Formula & Symmetry & Case & Theory & Remark & Result \\
\hline
Rb3BAs2 & C2/c & at 300 K & r²SCAN+rVV10 & - & 50% thermal conductivity accumulation frequency 27 cm^-1; 90% thermal conductivity accumulation frequency 70 cm^-1 \\
YNbGe & I4/mmm & - & r2SCAN & - & heat of formation -0.72 eV atom⁻¹ \\
Al1 Ca4 Zn2 & R-3m & - & PBEsol & - & heat of formation -0.15 eV atom⁻¹ \\
Ni9Zn2Sb & P4/mmm & - & r2SCAN & - & average volume per atom 11.5 Å3/atom \\
Ge4 Ni7 & P-6m2 & - & r2SCAN & - & K0 181 GPa \\
Ge1 O6 Pt2 & C2/m & 300 K & r²SCAN+rVV10 & - & lattice component of thermal conductivity (κl) 63 W m⁻¹ K⁻¹; lattice thermal conductivity κl in the absence of isotopic disorder 65 W m⁻¹ K⁻¹; κL at 100 nm grain size 26 W m⁻¹ K⁻¹; thermal diffusivity due to phonons 25 mm²/s; CV 2.52 MJ/(m³ K); heat-capacity-weighted anharmonic linewidth-to-frequency ratio in percent 0.65 \\
chromium arsenide (CrAs) & P6_3/mmc & - & r2SCAN & - & heat of formation -0.40 eV atom⁻¹ \\
Im-3m Cr(110) on F-43m SiC(110) & - & - & r²SCAN+rVV10 & this method failed a lab check: work of separation & work per unit area to separate the interface into two free surfaces 4.58 J/m^2 \\